Computed values

When MnCu₂Sn intermetallic [I4/mmm, No. 139] is calculated with PBEsol (remark: not the ground state), the cell volume V (8 atoms) is 114.5 Å³ and the volume per atom is 14.32 Å³.

We ran r2SCAN on ZrPtNi₄ intermetallic [F4̄3m, No. 216] and found that its volume of the conventional unit cell is 304.1 Å³, its number of formula units Z is 4 and its volume per atom is 12.67 Å³.

We ran LDA on Ag₂HgGeS₃Te [Cm, No. 8] and found that its unit cell volume is 374.9 Å³ and its number of formula units Z is 2.

When Mn₂Co₃Si (manganese cobalt silicide) [P6₃/mmc, No. 194] is calculated with r2SCAN, the conventional cell volume is 145.7 Å³ and the number of formula units Z is 2.

We ran HSE06 on Pt8AgPd3Ge4 [Cm] and found that its unit cell volume (32 atoms) is 488.6 Å³.

We ran rev-vdW-DF2 on ScGeTe₄ [Cmc2₁, No. 36] and found that its cell volume is 701.1 Å³ and its number of formula units Z is 4.

We ran r2SCAN+rVV10 on Li₄Mg₃Bi intermetallic [Im3̄m, No. 229] and found that its conventional cell volume (16 atoms) is 321.8 Å³.

We ran PET-OMat-S (machine-learned potential) on B1 yttrium nitride and found that its volume of the unit cell is 117.9 Å³, its number of formula units Z is 4 and its volume per atom is 14.74 Å³.

We ran r2SCAN+D3(BJ)-ATM on gallium(II) sulfide [R3̄m, No. 166] and found that its volume of the conventional unit cell (hexagonal axes, Z = 6) is 261.0 Å³.

When Mg₂GaAsN₄ [Pmn2₁, No. 31] is calculated with HSE06, the volume of the unit cell is 187.7 Å³ and the number of atoms in the cell is 16.

We ran r2SCAN on MgPd₂Sb (magnesium palladium antimonide) [Fm3̄m, No. 225] and found that its unit-cell volume is 273.2 Å³ and its number of formula units Z is 4.

When CuNi2F6 [P42/mnm] is calculated with r2SCAN+U, the volume of the unit cell (18 atoms) is 200.2 Å³.

When Fe₄Pt₃Ni₂ intermetallic [C2/m, No. 12] is calculated with PBEsol, the cell volume V is 225.6 Å³, the number of atoms in the cell is 18 and the volume per atom is 12.54 Å³.

We ran EAM (force field) on FeCo3Pd3 [Imm2] and found that its conventional cell volume is 181.3 Å³ and its number of atoms in the cell is 14.

We ran rev-vdW-DF2 on Sn2SbNbO6 [Pmm2] and found that its cell volume V (10 atoms) is 159.6 Å³ and its volume per atom is 15.96 Å³.

When Mn₂PuSe₄ (manganese plutonium selenide) [Cmcm, No. 63] is calculated with r2SCAN, the unit cell volume (Z = 4) is 627.5 Å³.

We ran PBEsol on KNaNb2Se6 [Pmm2] and found that its unit-cell volume is 258.5 Å³ and its number of atoms in the cell is 10.

When K₃BP₂ [C2/c, No. 15] is calculated with r2SCAN, the unit cell volume (24 atoms) is 695.3 Å³ and the volume per atom is 28.97 Å³.

We ran PET-OMat-S (machine-learned potential) on SbAsO4 [I41md] and found that its unit cell volume (Z = 4) is 306.0 Å³.

When LiTm₂PS₂ [R3m, No. 160] is calculated with r2SCAN, the conventional cell volume (hexagonal axes) is 778.7 Å³ and the number of atoms in the cell is 36.

We ran HSE06 on HfZr₂Pd intermetallic [P4/mmm, No. 123] and found that its unit-cell volume (4 atoms) is 82.25 Å³.

When Na₂Zn₂AsP [P4̄m2, No. 115] is calculated with TPSS, the unit cell volume is 119.6 Å³ and the number of formula units Z is 1.

We ran r2SCAN on YTa₃O₉ (yttrium tantalum oxide) [P2₁/m, No. 11] and found that its cell volume V (26 atoms) is 321.9 Å³.

When Mo₃NiB₃ (molybdenum nickel boride) [Cmcm, No. 63] is calculated with r2SCAN, the volume of the unit cell is 286.7 Å³ and the number of formula units Z is 4.